{"compound": "ZrNb₄ intermetallic", "space_group": "#12", "method": "HSE06", "volume of the conventional unit cell [Å³]": 187.8, "number of atoms in the cell": 10}